DFT results

Compound & Space group & Method & Remark & Bethe–Salpeter S 1s photoabsorption cross section at the lowest-energy peak [Mb] \\
\hline
tetragonal GaHg$_2$AgS$_4$ & I-42m, No. 121 & the Bethe-Salpeter equation for an X-ray absorption spectrum (on r²SCAN's bands) & - & 0.25 \\
Li5BiS4 & P2/m & the Bethe-Salpeter equation for an X-ray absorption spectrum (on r²SCAN's bands) & at one of S's 2 sites & 0.20 \\